First-principles data

compound; symmetry; theory; result
CuCoS4; P2_1/c; r2SCAN; magnetic moment 0.42 μB/formula unit
brucite-type Zn(OH)2; -; r2SCAN; net moment 0.00 μB/formula unit